With r2SCAN, we obtain for Sr4TaNb3O14 (Amm2) (remark: doubtful: the cell and its end members may not have kept one structure) an energy of mixing from Sr2Ta2O7 and Sr2Nb2O7 in the Cmcm structure of -1.015 meV/atom.